DFT results

PbB4O7 (Pmn21) by HSEsol => computed minimum direct band gap 6.23 eV
C14H12F2N2O3 (P-1) by hybrid DFT (HSE06) => computed minimum direct band gap 4.16 eV, computed band gap in the presence of spin-orbit coupling 4.15 eV
BiAsN (Cm) by hybrid DFT (HSE06) => computed minimum direct band gap 1.09 eV, computed band gap in the presence of spin-orbit coupling 0.50 eV, computed direct band gap with SOC 0.64 eV
Ga2EuI6 (R3) by r²SCAN+rVV10 => computed minimum direct band gap 1.07 eV, computed band gap in the presence of spin-orbit coupling 0.76 eV